First-principles data

Within HSE06, lithium silver sulfide (Li5AgS3) in C2/c is found to have a calculated band gap of 3.4 eV.
Within HSE06, cesium chromium selenide (CsCrSe2) in R-3m is found to have a calculated band gap of 1.8 eV.
Within r²SCAN-L, Cs2KYBr6 in Fm-3m (+3.6% biaxial strain in the (001) plane) is found to have a calculated band gap of 4.6 eV.
Within r²SCAN, Y3Co2In3 intermetallic in Amm2 is found to have a calculated band gap of 0.0 eV.
MnFeInGa intermetallic in Pmmm was studied in HISS, where its calculated band gap equals 0.0 eV.
Within r²SCAN, strontium rhodium oxide (SrRh2O4) in Pmmn is found to have a calculated band gap of 1.7 eV.
GeO8Zr3 in I-42m was studied in r²SCANh, where its calculated band gap equals 5.5 eV.
Within PBEsol, AlB2-type tantalum diboride (+1.2% [11-20] uniaxial strain) is found to have a calculated band gap of 0.0 eV. When unstrained TaB2 (P6/mmm) is measured, the band gap is 0 eV (metallic, no gap).
FeCo7 intermetallic in Immm was studied in r²SCAN, where its calculated band gap equals 0.0 eV.
Within HSE06, FO4PmS in Pnma (remark: 4f levels left out) is found to have a calculated band gap of 7.8 eV.
Within G0W0 with spin-orbit coupling, sodium indium chloride (Na5InCl8) in Cmmm is found to have a calculated band gap of 7.2 eV.
Within HSE06, manganese palladium sulfide (Mn3PdS6) in C2/m is found to have a calculated band gap of 0.9 eV.
Within HSE06, C10H9N3O4 in P-1 is found to have a calculated band gap of 3.1 eV.
C16H8Cl3Cu2N4S4Se4 in P-1 was studied in r²SCAN+rVV10, where its calculated band gap equals 0.0 eV.
Within HSE06, Na2BaOsO5 in Immm is found to have a calculated band gap of 1.2 eV.
Pd5Pt3 intermetallic in R-3m was studied in r²SCAN, where its calculated band gap equals 0.0 eV.